GaNi (P2₁3) was studied in DFT (r2SCAN), where its cell volume equals 97.84 Å³ and its number of formula units Z equals 4.
Within WC, CdMg₃Se₆Zn₂ (P3m1) is found to have a cell volume of 308.8 Å³ and a number of formula units Z of 1.